Simulation summary

formula; space group; method; remark; result
ScGaN2; P3m1; rev-vdW-DF2; -; "unit cell volume 52.42 Å³; number of formula units Z 1"
Sr2OTe; P4/nmm; r²SCAN; -; "unit cell volume (8 atoms) 218.0 Å³; volume per atom 27.25 Å³"
potassium silver oxide KAgO2; #15; HSEsol+SOC; -; "unit cell volume (Z = 4) 307.5 Å³; volume per atom 19.22 Å³"
FrRuF6; R-3m; HSE03; -; unit cell volume (hexagonal axes, 24 atoms) 491.4 Å³
manganese sulphate; #15; r2SCAN+U; -; unit cell volume (Z = 4) 319.9 Å³
ordered SrHf0.5Zr0.5O3; #87; r²SCAN; -; "unit cell volume 275.5 Å³; number of atoms in the cell 20"
As1 Cd4 P2 Rb1; #166; HSE06; -; unit cell volume (hexagonal axes, Z = 3) 629.4 Å³
ordered In0.5Ga0.5As; #122; r2SCAN+D3(BJ); -; "unit cell volume (16 atoms) 401.3 Å³; volume per atom 25.08 Å³"
W2VS4Te2; P3m1; r2SCAN+D3(BJ); -; unit cell volume (Z = 1) 184.2 Å³
lutetium scandium indium nitride LuScIn2N4; #65; TM; -; "unit cell volume 201.7 Å³; number of formula units Z 2"
zinc metatitanate; #1; r2SCANh; -; "unit cell volume (Z = 6) 306.6 Å³; volume per atom 10.22 Å³"
B1 Br2 K1 Mg1 O3 Zn1; #146; PBEsol; -; unit cell volume (hexagonal axes, Z = 3) 609.0 Å³
Cs2ZrCl6; Fm-3m; r2SCAN+rVV10; -; "unit cell volume 1097 Å³; number of atoms in the cell 36; volume per atom 30.46 Å³"
potassium gold gallium iodide K2AuGaI6; #123; PBE; -; unit cell volume (Z = 1) 393.7 Å³
ordered InP0.5As0.5; #115; PBEsol; -; unit cell volume (4 atoms) 107.1 Å³
aluminum gallium magnesium oxide AlGaMgO4; #160; r²SCAN; -; unit cell volume (hexagonal axes, 21 atoms) 215.9 Å³
S5 Te1 Zn6; #157; PBEsol; -; unit cell volume (Z = 1) 246.2 Å³
lithium calcium iodide Li2CaI4; #12; r²SCAN; -; "unit cell volume 517.4 Å³; number of formula units Z 2"
C8H5ClAs4; #2; PET-OMat-S+D3(BJ) (machine-learned potential); doubtful: it relaxed to a cell whose proportions differ from the given one's by over 8%; unit cell volume (Z = 2) 492.2 Å³
Mo3VSe8; P-6m2; rev-vdW-DF2; -; "unit cell volume (Z = 1) 244.6 Å³; volume per atom 20.39 Å³"
Li6TbCd intermetallic; #129; r²SCAN; -; "unit cell volume (Z = 2) 353.0 Å³; volume per atom 22.06 Å³"
aluminum niobium carbide AlNbC2; #186; PBEsol; doubtful; unit cell volume (8 atoms) 102.7 Å³
Cd15 Hg11 Se6 Te20; #160; r2SCAN+rVV10; -; unit cell volume (hexagonal axes, 156 atoms) 5321 Å³
Rb2AuCl; P4/mmm; r²SCAN; -; "unit cell volume (4 atoms) 129.6 Å³; volume per atom 32.41 Å³"